Computed values

| Formula | Space group | Theory | Result |
|---|---|---|---|
| Hf6FeAl2 | P-62m | r2SCAN | bulk modulus K 117 GPa |
| PdCu<sub>2</sub>Au<sub>2</sub> | No. 36 | r2SCAN | density of electronic states at ε<sub>F</sub> 0.32 per eV per atom |